Simulation summary

Task: estimate the r2SCAN+rVV10 result for SrCaCdAs2 (Cmc2_1).
Answer: hole effective mass along [001] 0.32 m_e, hole effective mass along the a axis 0.47 m_e and hole effective mass along the b axis 0.71 m_e

Task: estimate the DFT-PBEsol result for Nb2Ni3Si (P6_3/mmc).
Answer: atomic volume 12.7 A^3/atom